Task: estimate the HSE06+D3(BJ) result for a two-dimensional structure of W₃Mo₂S₁₀ (Cm, monoclinic) (1 layer).
Answer: calculated band gap 2.21 eV